Calculated properties

Calculations on monoclinic Bi4Sb3Te (Pm) with r²SCAN+rVV10 yield a cell volume of 261.8 Å³ and a number of formula units Z of 1.